Computed values

## orthorhombic SnZnN2 (Pna21, No. 33), temperature: 300
Boltzmann equation in r²SCAN+rVV10 results
mean lattice thermal conductivity in r2SCAN with dispersion forces at 300 K: 48.1 W/(m K)
lattice thermal conductivity in its worst direction at 300 K by the Boltzmann equation in r2SCAN: 47.18 W/(m K)
ratio of the best direction's lattice thermal conductivity to the worst's at 300 K by the Boltzmann equation in r2SCAN: 1.05
mean width of the phonons, as a share of their frequency, at 300 K by the Boltzmann equation in r2SCAN: 0.38 %
share of the lattice thermal conductivity that is tunnelling between modes at 300 K by the Boltzmann equation in r2SCAN: 0.41 %